| Crystal | Space group | Theory | Remark | Magnetic moment [μB per formula unit] |
|---|---|---|---|---|
| Sc₂IrIn | Fm3̄m | DFT-r2SCAN | - | 0.00 |
| Ba₄Mn₃O₁₀ | Cmce | DFT-r2SCAN | - | 0.00 |
| CaLa₃Zn₂ | P4/mmm | DFT-r2SCAN | - | 0.26 |
| CuHgTeI | Pmma | r2SCAN+rVV10 | - | 0.00 |
| Al₂V₃O₆ | C2/m | r2SCAN+U | the magnetic order is undecided | 0.00 |
| V₂Cu | P2₁/m | DFT-r2SCAN | - | 0.00 |
| Pt₅Al₆O₁₂ | P6̄2m | DFT-r2SCAN | - | 0.00 |
| ScTi2FeO6 | R3 | DFT-HSE06 | doubtful: the run may have ended in a false, metastable or unconverged electronic or spin state; another spin order may be lower | 3.0 |
| Sr₂Zn₃In₅ | Ibam | DFT-r2SCAN | - | 0.00 |
| TlCrSnTe₄ | Pm | r2SCAN+rVV10 | - | 0.00 |
| Hf₂N₂Se | P3̄m1 | DFT-HSE06 | - | 0.00 |
| Rb₄PtC₁₆Cl₆ | Cm | r2SCAN+rVV10 | - | 0.00 |
| Rh₄Ni | C2/m | v2-sregTM | another spin order may be lower | 0.84 |
| Fe₂Ru₉Au | P4/mmm | rMS-RPBEl | another spin order may be lower | 1.13 |
| Sr₂Al₂O₅ | Ima2 | DFT-r2SCAN | - | 0.00 |
| La₂SbI₂ | P3̄m1 | vdW-DF-cx | - | 0.00 |
| Sb₄Te₃ | P3̄m1 | r2SCAN+rVV10 | - | 0.00 |
| CoNi | R-3m | DFT-PBEsol | - | 2.25 |
| Zr2Co3NiSi4 | P-4m2 | DFT (LDA) | - | 0.00 |
| LaNiO₆Cl | P312 | r2SCAN+rVV10 | not the ground state | 2.00 |
| ZrPt₈Be₄ | I4/mmm | DFT-r2SCAN | - | 0.00 |
| CsBaBr3 | R3c | r2SCAN+rVV10 | - | 0.00 |
| KAlSiO4 | I-4 | DFT-r2SCAN | - | 0.00 |
| Sr2La2SiTe2Se | R-3m | r2SCAN+rVV10 | - | 0.00 |
| BaCu₂S₂ | I4₁/amd | DFT-r2SCAN | - | 0.00 |
| Cu₂Al₃ | P3̄m1 | DFT-r2SCAN | - | 0.00 |
| ZnAl₁₀O₁₆ | R3m | DFT-HSE06 | - | 0.00 |
| lead monoxide | P6₃mc | r2SCAN+rVV10 | - | 0.00 |
| Fe3CoMnNi | P4mm | DFT-PBE | doubtful; another spin order may be lower | 5.62 |
| tetragonal bismuthyl chloride | - | r2SCAN+D4 | - | 0.00 |
| CeZn2Al2 | I4/mmm | TASK | other calculations of this phase find no net moment | 0.80 |
| RbVBr₃ | P6₃/mmc | DFT (LDA) | other calculations of this phase find no net moment | 3.0 |